DFT results

Q: What does r²SCAN+rVV10 give for Ba2AuAl (space group R3m)?
A: The Re ε<sub>r</sub> at 633 nm wavelength is -8.2 and the imaginary part of the dielectric constant at a wavelength of 633 nm is 8.3.

Task: estimate the HSE06 result for Y<sub>8</sub>Ge<sub>3</sub>CTe<sub>4</sub> (space group R-3m, #166).
Answer: theoretical SOC-corrected band gap 0.00 eV

Task: estimate the r2SCAN result for MgMn<sub>2</sub>B<sub>4</sub> (space group Immm, #71).
Answer: formation energy ΔE<sub>cp</sub> relative to the most competing phases 78 meV atom⁻¹ and D(E<sub>F</sub>) 0.30 per eV per atom

Task: estimate the r2SCAN result for Zr<sub>2</sub>Ru<sub>5</sub>ZnSi<sub>2</sub> (space group P4/mbm, #127).
Answer: N_4d(E<sub>F</sub>) of Zr in states/(eV·Zr atom) 0.46, N_4d(E<sub>F</sub>) of Ru in states/(eV·Ru atom) 0.58, N_3d(E<sub>F</sub>) of Zn in states/(eV·Zn atom) 0.041 and N_3p(E<sub>F</sub>) of Si in states/(eV·Si atom) 0.11